KCaPu2Br8 (P2/m); r²SCAN+U; distance to the convex hull 26 meV/atom; DOS(E_F) 0.46 per eV per atom; bare Sommerfeld coefficient 13.1 mJ/(mol K²); density 4.56 g/cc; density of states at the Fermi level with spin-orbit coupling 0.51 per eV per atom
Pr3Ni4Ge4 (Immm); DFT-r2SCAN; distance to the convex hull 0.0 meV/atom; DOS(E_F) 0.71 per eV per atom; bare Sommerfeld coefficient 18.4 mJ/(mol K²); density 7.61 g/cc